First-principles data

According to r2SCAN+rVV10, sodium tin tribromide (NaSnBr₃) (Cmc2₁) has an E above hull of 51 meV atom⁻¹, a cohesive energy of the solid of 2.98 eV atom⁻¹, a density ρ of 4.01 g/cm³ and a formation energy E_f calculated with spin–orbit coupling (SOC) of -1.160 eV atom⁻¹.